Calculated properties

compound, space group, method, extinction ratio of the wire-grid polariser at a wavelength of 193 nm [dB], wire-grid transmittance T at λ = 193 nm [%]
Hf5GaSn3, "P6_3/mcm, hexagonal", "Meep, on r2SCAN", 21.8, 34